First-principles data

Calculations on trigonal ZnHfRuO6 (P321) with r²SCAN yield an enthalpy of formation of -1.9 eV/atom.
With HSE06, we obtain for cubic CuNi3S4 (P-43m) (remark: doubtful: it includes the strain energy of another functional's geometry) an enthalpy of formation of -0.1 eV/atom.
With r²SCAN, we obtain for orthorhombic Y3CN (Imm2) an enthalpy of formation of -1.0 eV/atom.
Calculations on hexagonal Pd3Zn3Al2 (P-62m) with r²SCAN yield an enthalpy of formation of -0.6 eV/atom.
Calculations on tetragonal Ag4Mg5Al (P4/mmm) with r²SCAN yield an enthalpy of formation of -0.2 eV/atom.
Calculations on rhombohedral Ba8Ir4CuAu3 (R3m) with LDA (remark: doubtful: it includes the strain energy of another functional's geometry) yield an enthalpy of formation of -0.1 eV/atom.
Calculations on orthorhombic K2InSn2Cl7 (Imm2) with r²SCAN+rVV10 yield an enthalpy of formation of -1.5 eV/atom.
Calculations on Ag2SnSTeSe (Cc) with AM05 yield an enthalpy of formation of -0.1 eV/atom.
Calculations on Sn2PtS3Se3 (Cm) with r²SCAN+rVV10 yield an enthalpy of formation of -0.5 eV/atom.
With PBEsol, we obtain for tetragonal Hf3Ge2 (P4/mbm) an enthalpy of formation of -0.8 eV/atom.
With MS-PBEl, we obtain for tetragonal Y4AgAuMg2 (P4/mmm) (1 + 1 superlattice) (remark: doubtful: it includes the strain energy of another functional's geometry) an enthalpy of formation of -0.3 eV/atom.
With r²SCAN, we obtain for hexagonal HfZrAl (P63/mmc) an enthalpy of formation of -0.3 eV/atom.
With r²SCAN+U+rVV10, we obtain for FeAuBr3Cl (P1) an enthalpy of formation of -0.5 eV/atom.
With r²SCAN+rVV10, we obtain for BaAsSe2F (P-1) an enthalpy of formation of -1.9 eV/atom.
With PET-OMAD-S (machine-learned potential), we obtain for cubic Nb6InBi (Pm-3) an enthalpy of formation of 0.0 eV/atom.
With r²SCAN, we obtain for orthorhombic TiSi3 (Cmcm) an enthalpy of formation of -0.3 eV/atom.
Calculations on monoclinic metatelluric acid (P21/c) with r²SCAN+rVV10 yield an enthalpy of formation of -1.1 eV/atom.
Calculations on orthorhombic Sr3TaP4 (Pnma) with r²SCAN+rVV10 yield an enthalpy of formation of -1.1 eV/atom.
With r²SCAN, we obtain for monoclinic Ca2GaRuO6 (P21/c) an enthalpy of formation of -2.3 eV/atom.
Calculations on monoclinic Th2NAsO (Cm) with PBEsol yield an enthalpy of formation of -2.3 eV/atom.
With r²SCAN, we obtain for monoclinic ordered Na0.75Li0.25AgF2 (C2/m) an enthalpy of formation of -2.1 eV/atom.
With r²SCAN+D3(BJ), we obtain for orthorhombic OsO2BrCl (Fmm2) an enthalpy of formation of -0.8 eV/atom.
With HSE06, we obtain for USn (P63/mmc) an enthalpy of formation of 0.0 eV/atom.
With r²SCAN, we obtain for orthorhombic Cu2NpIrO8 (Cmmm) an enthalpy of formation of -1.5 eV/atom.